| Crystal | Method | Remark | Result |
|---|---|---|---|
| trigonal Mg<sub>3</sub>Nb<sub>6</sub>O<sub>11</sub>(11-20)/rhombohedral GeTe(11-20) heterojunction | r2SCAN+rVV10 with HSE06 band edges | - | CBM of Mg<sub>3</sub>Nb<sub>6</sub>O<sub>11</sub> relative to GeTe 0.39 eV |
| cubic CdS(111)A/rhombohedral Sb<sub>2</sub>TeSe<sub>2</sub>(0001) heterojunction | r2SCAN+rVV10 with HSE06 band edges | - | CBM of CdS relative to Sb<sub>2</sub>TeSe<sub>2</sub> 1.21 eV |
| cubic CdSe(100)/cubic InAs(100) heterojunction, lattice match 3 | r2SCAN+rVV10 with HSE06 band edges | this method missed its lab check | CBM of CdSe relative to InAs 0.56 eV |
| cubic AlSb(110)/tetragonal CuInTe<sub>2</sub>(110) heterojunction | r2SCAN+rVV10 with HSE06 band edges | this method missed its lab check | CBM of AlSb relative to CuInTe<sub>2</sub> 0.67 eV |